DFT results

r²SCAN+rVV10 run on SrLa2Se3 (space group Immm) finished: energy above hull = 38 meV/atom, cohesive energy = 5.36 eV/atom, states at Fermi level = 0.44 per eV per atom, unenhanced Sommerfeld coefficient = 6.24 mJ/(mol K²), density = 5.82 g/cm³
r²SCAN+U run on EuVSiO₅ (space group P1̄, triclinic) finished: energy above hull = 0.0 meV/atom, states at Fermi level = 0.59 per eV per atom, unenhanced Sommerfeld coefficient = 11.12 mJ/(mol K²), density = 5.51 g/cm³
r2SCAN meta-GGA run on C40 vanadium disilicide (VSi2) (space group P6₂22, hexagonal) finished: energy above hull = 0.0 meV/atom, cohesive energy = 5.13 eV/atom, states at Fermi level = 0.52 per eV per atom, unenhanced Sommerfeld coefficient = 3.69 mJ/(mol K²), density = 4.75 g/cm³; vs measured: Sommerfeld coefficient = 6.06 mJ/(mol K²) (low-temperature specific heat), density = 4.71 g/cm³ (C40, calculated from X-ray cell)
r²SCAN+rVV10 run on Sr₂CoRuSi₂ (space group P4̄m2, tetragonal) finished: energy above hull = 21 meV/atom, cohesive energy = 4.71 eV/atom, states at Fermi level = 0.48 per eV per atom, unenhanced Sommerfeld coefficient = 6.84 mJ/(mol K²), density = 4.58 g/cm³
r2SCAN meta-GGA run on Sc₄GaCBi (space group Cmcm, orthorhombic) finished: energy above hull = 36 meV/atom, cohesive energy = 4.89 eV/atom, states at Fermi level = 0.10 per eV per atom, unenhanced Sommerfeld coefficient = 1.68 mJ/(mol K²), density = 5.41 g/cm³, formation energy with spin-orbit coupling = -0.757 eV/atom
r2SCAN meta-GGA run on TiMnRuIr (space group F4̄3m, cubic) finished: energy above hull = 23 meV/atom, cohesive energy = 5.96 eV/atom, states at Fermi level = 0.84 per eV per atom, unenhanced Sommerfeld coefficient = 7.96 mJ/(mol K²), density = 11.55 g/cm³, formation energy with spin-orbit coupling = -0.628 eV/atom
r2SCAN meta-GGA run on LaPdGa₂Al (space group I4̄m2, tetragonal) finished: energy above hull = 89 meV/atom, cohesive energy = 4.23 eV/atom, states at Fermi level = 0.43 per eV per atom, unenhanced Sommerfeld coefficient = 5.05 mJ/(mol K²), density = 6.94 g/cm³
r2SCAN meta-GGA run on Y₅RhAu₄ (space group P4/mmm, tetragonal) finished: energy above hull = 39 meV/atom, cohesive energy = 4.87 eV/atom, states at Fermi level = 0.53 per eV per atom, unenhanced Sommerfeld coefficient = 12.4 mJ/(mol K²), density = 9.89 g/cm³, formation energy with spin-orbit coupling = -0.922 eV/atom